First-principles data

According to r2SCAN+rVV10 shifted to the HSE06 gap, Ru(CO)₃(BF₄)₂·3H₂O in R3̄ has a refractive index n (λ → ∞) of 1.58, an optical permittivity ε_opt of 2.49, an index of refraction n for 589 nm light of 1.60, an optical birefringence (λ → ∞) of 0.015, a double refraction for 589 nm light of 0.017 and a νd of 45.
At the r2SCAN+U level, In₂CrF₅ in P1̄ shows a K/μ of 1.52, a speed of sound (longitudinal) of 2.26 km/s, a shear sound velocity of 1.34 km/s, a Debye sound velocity vD of 1.48 km/s, a Debye temperature of 173 K and an amorphous limit of the lattice thermal conductivity of 0.42 W/mK.
At the DFT-r2SCAN level, TiTaRh in Cmcm shows a nearest-neighbour bond length d(Ti–Rh) of 2.66 Å and a dNN(Ta–Ta) of 2.74 Å.
According to DFT-r2SCAN, CaLaAu₂ in P2₁/m has a spectral position of the reflectivity minimum of 440 nm and a reflectance at the dip of 30 %.